rutile HfO2 (P42/mnm) by MACE-MPA-0+D3(BJ) (machine-learned potential) → cell volume (Z = 2) 75.44 Å³
Er2Fe3Al (R-3m) by r2SCAN meta-GGA → cell volume (hexagonal axes) 303.5 Å³, number of formula units Z 3
hexagonal HIOSr (No. 186) by r²SCAN+D4 → cell volume (Z = 2) 180.2 Å³, volume per atom 22.53 Å³
orthorhombic Cu9Ni2Y3 (No. 71) by r2SCAN meta-GGA → cell volume 424.2 Å³, number of formula units Z 2